Simulation summary

According to r²SCAN+rVV10, Na3Ba2EuBiSb2 (Amm2) has an absolute value of the nuclear quadrupole coupling constant of europium of 228 MHz, a highest NQR transition frequency for Eu of 68.4 MHz, a principal EFG component V_zz at the Bi site of -10.6 ×10²¹ V/m², an electric field gradient asymmetry η at the bismuth nucleus of 0.19, an absolute value of the nuclear quadrupole coupling constant of bismuth of 108 MHz and a highest NQR transition frequency for Bi of 18.0 MHz.

At the DFT-r2SCAN level, Ca2Pt4Ge3Sb (P-4m2) shows a mean atomic volume of 19.8 Å³ per atom.